tetragonal manganese orthotitanate (Mn2TiO4) (No. 95) (face: (0 0 1), u: Mn 0) was studied in r2SCAN+U with 0 eV on Mn, where its overpotential of oxygen evolution equals 0.46 V, its free energy of the step from OH to O equals 1.62 eV and its free energy of adsorbed OH equals 0.22 eV.